DFT results

| Formula | Symmetry | Functional | Result |
|---|---|---|---|
| Ac2BiNiO6 | C2/m | r2SCAN+U | magnitude of the Ni spin magnetic moment with spin-orbit coupling 1.59 Bohr magnetons; net spin moment with SOC 1.16 μB per formula unit |
| rhombohedral Na$_3$Np$_3$PuS$_8$ | R-3m | r2SCAN meta-GGA | magnitude of the Np spin magnetic moment with spin-orbit coupling 3.33 Bohr magnetons; magnitude of the Pu spin magnetic moment with spin-orbit coupling 4.42 Bohr magnetons; net spin moment with SOC 15.46 μB per formula unit |
| orthorhombic YW$_2$Fe$_{10}$ | Immm | r2SCAN meta-GGA | magnitude of the Y spin magnetic moment with spin-orbit coupling 0.30 Bohr magnetons; magnitude of the W spin magnetic moment with spin-orbit coupling 0.37 Bohr magnetons; net spin moment with SOC 23.20 μB per formula unit |
| double perovskite LiLa$_2$IrO$_6$ | - | r2SCAN meta-GGA | magnitude of the Ir spin magnetic moment with spin-orbit coupling 0.71 Bohr magnetons |
| rhombohedral HgMnCl$_4$ | R-3m | r2SCAN+U+rVV10 | magnitude of the Mn spin magnetic moment with spin-orbit coupling 4.53 Bohr magnetons; net spin moment with SOC 5.00 μB per formula unit |
| orthorhombic PaCl$_3$ | Cmcm | r2SCAN+rVV10 | magnitude of the Pa spin magnetic moment with spin-orbit coupling 1.38 Bohr magnetons |
| monoclinic cesium uranium sulfide Cs₂US₃ | C2/m | r2SCAN+rVV10 | magnitude of the U spin magnetic moment with spin-orbit coupling 1.78 Bohr magnetons |
| tetragonal Rb$_3$Pa$_2$H$_2$O$_5$ | I4/mmm | r2SCAN meta-GGA | magnitude of the Pa spin magnetic moment with spin-orbit coupling 0.34 Bohr magnetons; net spin moment with SOC 0.86 μB per formula unit |
| rhombohedral K$_4$Pu$_3$TiSe$_8$ | R-3m | r2SCAN+rVV10 | magnitude of the Pu spin magnetic moment with spin-orbit coupling 4.63 Bohr magnetons; magnitude of the Ti spin magnetic moment with spin-orbit coupling 0.99 Bohr magnetons; net spin moment with SOC 15.56 μB per formula unit |
| monoclinic TcI$_3$Br | P2$_1$/m | r2SCAN+rVV10 | magnitude of the Tc spin magnetic moment with spin-orbit coupling 2.00 Bohr magnetons |
| rhombohedral Mn$_3$InI$_8$ | R-3m | r2SCAN+U+rVV10 | magnitude of the Mn spin magnetic moment with spin-orbit coupling 4.63 Bohr magnetons; net spin moment with SOC 14.76 μB per formula unit |
| monoclinic K$_2$PaCl$_6$ | C2/m | r2SCAN+rVV10 | magnitude of the Pa spin magnetic moment with spin-orbit coupling 0.85 Bohr magnetons; net spin moment with SOC 0.94 μB per formula unit |